Simulation summary

compound  space group  system  method  result
LaY5Sb6  C2/m  Sr substituting for Y (site 3 of 3), 1 in 15  r²SCAN  energy of substitution 0.9 eV
Pd4Sb  Cmmm, orthorhombic  -  r²SCAN  formation energy per atom -0.3 eV atom⁻¹